Simulation summary

Compound & Symmetry & Theory & Remark & Result \\
\hline
Li$_{2}$SO$_{4}$ & Cmcm & r2SCAN meta-GGA & - & net magnetic moment 0.00 μB/formula unit \\
Na$_{2}$PbSnF$_{6}$ & R3 & DFT (PBEsol) & - & total spin moment 0.00 μB/formula unit \\
BaZnGeSe$_{4}$ & Ama2 & r2SCAN meta-GGA & - & magnetic moment 0.00 μB per formula unit \\
Cs$_{2}$CrCl$_{4}$ & I4/mmm & r2SCAN meta-GGA & the magnetic order is undecided & total magnetic moment per formula unit 4.00 μB \\
NbON & Pmmn & r²SCAN+D3 & - & net magnetic moment 0.00 μB per formula unit \\
Mn$_{3}$FeF$_{8}$ & P2/m & DFT (PBEsol) & another spin order may be lower & net magnetic moment 1.00 μB/formula unit \\
La$_{4}$SiSbN & Cmcm & r²SCAN+rVV10 & - & net moment 1.3 μB/formula unit \\
CeGa$_{3}$B$_{3}$ & R3m & DFT (PBEsol) & another spin order may be lower & total magnetization 1.14 μB per formula unit \\
wallisite (TlPbCuAs2S5) & - & r²SCAN+rVV10 & - & net magnetic moment 0.00 μB per formula unit \\
stranskiite (CuZn$_{2}$As$_{2}$O$_{8}$) & - & mTASK & other calculations of this phase find no net moment & total spin moment per formula unit 1.00 μB \\
ZnSbO2Cl & P21/m & r²SCAN+rVV10 & - & magnetic moment 0.00 μB per formula unit \\
Mn2CoMg & F-43m & r2SCAN meta-GGA & not the ground state & net magnetic moment 8.49 μB per formula unit \\
Li7CaCo10Al12 & Amm2 & r2SCAN meta-GGA & the magnetic order is undecided & magnetic moment 0.00 μB/formula unit \\
CrCu$_{3}$ & Pm$\bar{3}$m & SCAN & not the ground state & total magnetic moment 4.41 μB/formula unit \\
Fe$_{3}$Ir$_{3}$Co$_{8}$ & Cmmm & DFT (PBEsol) & another spin order may be lower & magnetic moment per formula unit 19.90 μB \\
Mg$_{3}$BiSb & R3m & HSE06+D3 & - & total magnetization 0.00 μB per formula unit \\
KCr$_{2}$OF$_{5}$ & P4/mmm & DFT (PBE) & - & total magnetic moment 0.00 μB/formula unit \\
Rb3Pt2Au5 & Cmmm & r2SCAN meta-GGA & - & total spin moment 0.00 μB/formula unit \\
Ti$_{2}$Zn$_{4}$O & P$\bar{3}$m1 & r2SCAN meta-GGA & - & total magnetization 0.00 μB per formula unit \\
La$_{5}$Pt$_{2}$O$_{12}$ & C2/m & r2SCAN meta-GGA & the magnetic order is undecided & magnetic moment per formula unit 1.00 μB \\
Eu$_{3}$SiO$_{5}$ & I4/mcm & DFT (PBE) & - & net moment 21.00 μB/formula unit \\
Y$_{2}$Zn$_{3}$ & Cmcm & r2SCAN meta-GGA & the magnetic order is undecided & magnetic moment 0.42 μB per formula unit \\
rhombohedral Bi$_{2}$Te$_{3}$ & - & r²SCAN+D4 & - & magnetic moment 0.00 μB per formula unit \\
CaHg$_{2}$ & I4/mmm & r2SCAN meta-GGA & - & net magnetic moment per f.u. 0.00 Bohr magnetons \\